{"formula": "monoclinic Sr2LiIO6", "sg": "C2/m", "xc": "r2SCAN meta-GGA", "cell volume V [Å³]": 247.4, "number of formula units Z": 2}
{"formula": "tetragonal PbSn2C", "sg": "I-42d", "xc": "r2SCAN meta-GGA", "cell volume V (16 atoms) [Å³]": 399.2}
{"formula": "monoclinic ordered Cd0.6Zn0.4Se0.6S0.2Te0.2", "sg": "Cm", "xc": "HSE06 hybrid DFT", "cell volume V (20 atoms) [Å³]": 536.9}
{"formula": "SnSi3C4", "sg": "P3m1", "xc": "MACE-MPA-0 (machine-learned potential)", "cell volume V [Å³]": 95.47, "number of formula units Z": 1}
{"formula": "tetragonal Nb2NiSe6", "sg": "P4_2/mnm", "xc": "GGA-PBE", "cell volume V [Å³]": 402.0, "number of atoms in the cell": 18}
{"formula": "rhombohedral AuSr2N", "sg": "R-3m", "xc": "r2SCAN meta-GGA", "cell volume V (hexagonal axes) [Å³]": 290.7, "number of formula units Z": 3, "volume per atom [Å³]": 24.22}
{"formula": "monoclinic ZnCd2Se3", "sg": "Cc", "xc": "GGA-PBEsol", "cell volume V [Å³]": 624.8, "number of formula units Z": 4, "volume per atom [Å³]": 26.03}
{"formula": "tetragonal RuSi2", "sg": "I4/mmm", "xc": "SevenNet-0 (machine-learned potential)", "remark": "doubtful: it relaxed to a cell whose proportions differ from the given one's by over 8%", "cell volume V [Å³]": 77.40, "number of atoms in the cell": 6}
{"formula": "monoclinic GaCu2Mg", "sg": "C2/m", "xc": "optPBE-vdW", "cell volume V [Å³]": 117.6, "number of formula units Z": 2}
{"formula": "zinc-blende CdS", "sg": "F-43m", "xc": "SCAN", "cell volume V [Å³]": 200.5, "number of formula units Z": 4}
{"formula": "orthorhombic VTiHf3N5", "sg": "Imm2", "xc": "GGA-PBE", "remark": "doubtful", "cell volume V (20 atoms) [Å³]": 216.2}
{"formula": "B1 GeC", "xc": "GFN1-xTB (tight binding)", "cell volume V [Å³]": 84.94, "number of atoms in the cell": 8, "volume per atom [Å³]": 10.62}
{"formula": "CSi7", "sg": "R3m", "xc": "GGA-PBEsol", "cell volume V (hexagonal axes) [Å³]": 420.5, "number of atoms in the cell": 24}
{"formula": "monoclinic Ga2BaAs2", "sg": "P2_1/c", "xc": "GGA-PBEsol", "cell volume V [Å³]": 506.5, "number of formula units Z": 4}
{"formula": "cubic Pd2LiSb", "sg": "Fm-3m", "xc": "PET-MAD-S 1.6 (machine-learned potential)", "cell volume V (16 atoms) [Å³]": 255.5}
{"formula": "orthorhombic NiCoSi2", "sg": "Pmc2_1", "xc": "r²SCAN+SOC", "cell volume V [Å³]": 93.45, "number of atoms in the cell": 8}
{"formula": "tetragonal Ta4BaO6", "sg": "P4/mmm", "xc": "r2SCAN meta-GGA", "cell volume V [Å³]": 143.1, "number of atoms in the cell": 11}
{"formula": "tetragonal NiPtCo2", "sg": "I4/mmm", "xc": "PET-OMat-S (machine-learned potential)", "cell volume V [Å³]": 97.31, "number of atoms in the cell": 8}
{"formula": "rhombohedral Th3K4O8", "sg": "R-3m", "xc": "GGA-PBE", "cell volume V (hexagonal axes) [Å³]": 899.5, "number of formula units Z": 3}
{"formula": "trigonal Au3RbTe2", "sg": "P-3m1", "xc": "PET-MAD-S 1.6+D3(BJ) (machine-learned potential)", "cell volume V (6 atoms) [Å³]": 192.5}
{"formula": "Y2Cu3Al", "sg": "Fmmm", "xc": "r2SCAN meta-GGA", "cell volume V (Z = 8) [Å³]": 921.1}
{"formula": "rhombohedral BiNaF4", "sg": "R-3m", "xc": "PET-MAD-S 1.6+D3(BJ) (machine-learned potential)", "cell volume V (hexagonal axes) [Å³]": 264.4, "number of formula units Z": 3}
{"formula": "zinc-blende AlN", "xc": "GGA-PBEsol", "cell volume V (8 atoms) [Å³]": 84.02}
{"formula": "tetragonal PbAu2Yb2", "sg": "P4/mbm", "xc": "r2SCAN meta-GGA", "cell volume V [Å³]": 241.1, "number of atoms in the cell": 10, "volume per atom [Å³]": 24.11}
{"formula": "tetragonal PbAg3Ba", "sg": "I4mm", "xc": "HISS", "cell volume V (10 atoms) [Å³]": 276.0}
{"formula": "trigonal Ni3Pt2Si4", "sg": "P3m1", "xc": "r2SCAN meta-GGA", "cell volume V (9 atoms) [Å³]": 125.0}
{"formula": "tetragonal Cu2AgAsSe4", "sg": "P-42m", "xc": "MACE-MPA-0 (machine-learned potential)", "cell volume V (8 atoms) [Å³]": 210.0}
{"formula": "rhombohedral In4HgSb4S", "sg": "R3m", "xc": "r2SCAN meta-GGA", "cell volume V (hexagonal axes, 30 atoms) [Å³]": 1007}
{"formula": "trigonal Al3In3NP5", "sg": "P3m1", "xc": "HSE06 hybrid DFT", "cell volume V [Å³]": 254.9, "number of formula units Z": 1}
{"formula": "hexagonal Sn2Ga2CaNa", "sg": "P6_3/mmc", "xc": "r2SCAN meta-GGA", "cell volume V [Å³]": 318.2, "number of formula units Z": 2, "volume per atom [Å³]": 26.52}
{"formula": "orthorhombic SnCuZr", "sg": "Pnma", "xc": "r2SCAN meta-GGA", "cell volume V (Z = 4) [Å³]": 223.6}
{"formula": "InGaAsP", "sg": "R3m", "xc": "GFN1-xTB (tight binding)", "cell volume V (hexagonal axes) [Å³]": 602.1, "number of formula units Z": 6, "volume per atom [Å³]": 25.09}